Calculated properties

We ran r2SCANh on BeSnAsP [Cc] and found that its static dielectric constant is 12. When ordered Sr0.8Ca0.2Cl2 [I4/m] is calculated with r2SCAN+rVV10, the G is 15 GPa and the Young's modulus (Y) is 40 GPa.